First-principles data

Q: What does r2SCAN-L give for Ti3Ga (Pm-3m, #221)?
A: The unit cell volume is 64.31 Å³, the number of atoms in the cell is 4 and the volume per atom is 16.08 Å³.

Q: What does r2SCAN-L give for Ag8SiS6 (Pna21, #33) (remark: it relaxed far from the starting structure)?
A: The unit cell volume (60 atoms) is 1205 Å³.

Task: estimate the rVV10 result for Kr (R-3m, #166).
Answer: unit cell volume (hexagonal axes, 9 atoms) 379.8 Å³

Task: estimate the PBEsol result for Sr3Ag (Pm-3m, #221).
Answer: unit cell volume 152.2 Å³, number of atoms in the cell 4 and volume per atom 38.06 Å³

Q: What does r2SCAN give for Cs2PdF6 (Fm-3m, #225)?
A: The unit cell volume is 725.5 Å³ and the number of atoms in the cell is 36.

Task: estimate the PBEsol result for Pb2MnWO6 (P21/c) (remark: not the ground state).
Answer: unit cell volume (20 atoms) 258.4 Å³

Task: estimate the PBEsol result for GaAlAsSb (R3m, #160).
Answer: unit cell volume (hexagonal axes, 12 atoms) 308.9 Å³ and volume per atom 25.74 Å³

Task: estimate the PET-MAD-S 1.6 (machine-learned potential) result for AgSn2Te3 (Immm).
Answer: unit cell volume 355.3 Å³ and number of formula units Z 2

Q: What does PBEsol give for AgZn2Al (I-4m2, #119)?
A: The unit cell volume is 121.8 Å³ and the number of formula units Z is 2.

Task: estimate the PBE result for LuNi4Sn (F-43m).
Answer: unit cell volume 344.4 Å³ and number of formula units Z 4

Task: estimate the r2SCAN result for TaVCo (Amm2, #38).
Answer: unit cell volume (24 atoms) 330.7 Å³ and volume per atom 13.78 Å³

Q: What does r2SCAN give for ScZrN (P-6m2, #187)?
A: The unit cell volume is 95.52 Å³ and the number of formula units Z is 2.